rhodium monotelluride (RhTe) in P63/mmc was studied in PET-OMat-S (machine-learned potential), where its E_form equals -0.30 eV per atom.

Within rev-vdW-DF2, the ruthenium tungsten nitride RuWN2 in R3m is found to have an E_form of 0.06 eV per atom.

Within r2SCAN, intermetallic AgZn3 in P63/mmc is found to have an E_form of -0.03 eV per atom.

Within r2SCAN+rVV10, LuBiO2Cl2 in P4mm is found to have an E_form of -2.45 eV per atom.

Within r2SCAN+rVV10, Ba2P7I in P21/m is found to have an E_form of -0.76 eV per atom.

Within r2SCANh, Nd2TiO2Se3 in C2221 is found to have an E_form of -2.65 eV per atom.

cesium dititanate (Cs2Ti2O5) in C2/m was studied in r2SCAN, where its E_form equals -2.90 eV per atom.

Within r2SCAN+rVV10, the barium zinc antimonide BaZnSb in P3m1 is found to have an E_form of -0.78 eV per atom.

the titanium tantalum carbide TiTa2C3 in P-3m1 was studied in PBEsol, where its E_form equals -0.80 eV per atom.

W3Cu in Pm-3m was studied in PBEsol, where its E_form equals 0.29 eV per atom.

Within r2SCAN, the rubidium gold bromide RbAuBr2 in I4/mcm is found to have an E_form of -1.09 eV per atom.

NaGaOSe in Pmc21 was studied in r2SCAN+rVV10, where its E_form equals -1.54 eV per atom.

Within optB86b-vdW, the copper cadmium iodide Cu2CdI4 in I222 is found to have an E_form of -0.29 eV per atom.

Within r2SCAN, W3MoC4 in P-6m2 is found to have an E_form of -0.17 eV per atom.

SrRuSbO6 in P312 was studied in r2SCAN, where its E_form equals -1.85 eV per atom.

Within r2SCAN, TiCuBe in Imma is found to have an E_form of -0.19 eV per atom.